Q: What does DFT (r2SCAN) give for a dilute Cu impurity in tetragonal MoTi₄C₄ (I4/m, no. 87)?
A: The heat of solution of Cu is 1.85 eV, the heat of solution of Cu at saturation is 1.85 eV, the change of volume by one atom of Cu is -0.8 Å³ and the excess of the heat at saturation over that from the element is 0.00 eV.